Ca2MgIr4P3 [P-4m2] by DFT (r2SCAN) (remark: metallic, and in good metals electrons carry most of the heat) -> bulk/shear modulus ratio 2.50, speed of sound (longitudinal) 5.02 km/s, transverse sound velocity 2.56 km/s, v_m 2.87 km/s, Debye temperature 336 K, theoretical minimum κ_L 0.87 W/mK
YAg5Te4 [Immm] by r2SCAN+rVV10 -> average Bader charge of Ag 0.20 e, average Bader charge of Y 1.87 e, average Bader charge of Te -0.71 e
YPdAuAg [I-4m2] by PET-MAD-S 1.6 (machine-learned potential) -> V/N 19.0 Å3/atom
KBa2SbO5 [Immm] by SevenNet-l3i5 (machine-learned potential) -> lowest ω_opt(Γ) (< 0 if imaginary) 34.43 cm-1
Na8ZrP4 [Fd-3m] by DFT (r2SCAN) -> E above hull 0.0 meV/atom, cohesive energy 2.80 eV atom⁻¹, ρ 2.11 g/cm³
LaPd2P2 [I4/mmm] by DFT (r2SCAN) -> ΔH_f -1.09 eV atom⁻¹
BaMgPtAl [R3m] by DFT (r2SCAN) -> L* 81, CIELAB red-green coordinate a* -5, CIELAB b* 27, chroma in the CIE L*a*b* colour space 27
Eu2Au6Al3 [R-3c] by DFT (r2SCAN) -> partial DOS of Eu 5d states at E_F per eV and Eu atom 0.52, partial DOS of Eu 4f states at E_F per eV and Eu atom 1.03, partial DOS of Au 5d states at E_F per eV and Au atom 0.076, partial DOS of Al 3p states at E_F per eV and Al atom 0.51